compound & space group & method & result \\
\hline
tetragonal Ag$_2$Pd$_5$Ta & I4/mmm, no. 139 & r²SCAN & electron occupation of the 5d subshell per tantalum atom 3.6; mean energy of the filled tantalum 5d states measured from the Fermi level -3.51 eV; electron occupation of the 4d subshell per palladium atom 9.3; mean energy of the filled palladium 4d states measured from the Fermi level -3.18 eV; electron occupation of the 4d subshell per silver atom 9.9; mean energy of the filled silver 4d states measured from the Fermi level -4.52 eV \\
CaMg4Ga2 & Cmmm & r²SCAN & electron occupation of the 4s subshell per gallium atom 1.5; mean energy of the filled gallium 4s states measured from the Fermi level -6.26 eV; electron occupation of the 4p subshell per gallium atom 3.4; mean energy of the filled gallium 4p states measured from the Fermi level -2.04 eV \\
rhombohedral AlAu$_4$Y$_2$Ca & R-3m, no. 166 & r²SCAN & electron occupation of the 4d subshell per yttrium atom 2.3; mean energy of the filled yttrium 4d states measured from the Fermi level -2.78 eV; electron occupation of the 5d subshell per gold atom 9.6; mean energy of the filled gold 5d states measured from the Fermi level -4.99 eV; electron occupation of the 3p subshell per aluminum atom 2.6; mean energy of the filled aluminum 3p states measured from the Fermi level -3.10 eV \\
hexagonal Ru$_3$Mg$_3$Ge$_2$Si & P-62m, no. 189 & r²SCAN & electron occupation of the 4d subshell per ruthenium atom 7.7; mean energy of the filled ruthenium 4d states measured from the Fermi level -2.41 eV; electron occupation of the 4s subshell per germanium atom 1.6; mean energy of the filled germanium 4s states measured from the Fermi level -9.34 eV; electron occupation of the 4p subshell per germanium atom 3.4; mean energy of the filled germanium 4p states measured from the Fermi level -3.63 eV \\